Computed values

formula	symmetry	method	result
chromium cobalt arsenide (CrCo3As4)	Pm	r2SCAN	unit cell volume (Z = 1) 113.1 Å³; volume per atom 14.14 Å³
Ge3CSi12	I-4m2	GFN1-xTB (tight binding)	unit cell volume 665.4 Å³; number of atoms in the cell 32
Nb2O5	P2/m	r²SCAN+rVV10	unit cell volume 96.18 Å³; number of atoms in the cell 7
potassium silver bromide (KAgBr2)	P-3m1	SevenNet-l3i5 (machine-learned potential)	unit cell volume 122.7 Å³; number of atoms in the cell 4; volume per atom 30.68 Å³
Ta3Ni intermetallic	Pm-3n	SOGGA	unit cell volume (Z = 2) 127.3 Å³; volume per atom 15.91 Å³
NbSn2	I4/mcm	MACE-MPA-0 (machine-learned potential)	unit cell volume 271.6 Å³; number of formula units Z 4
Y3Ag2In intermetallic	P4/mmm	HSE06	unit cell volume (Z = 1) 150.3 Å³; volume per atom 25.05 Å³
Zr3C2	P-3m1	r2SCAN	unit cell volume 78.69 Å³; number of formula units Z 1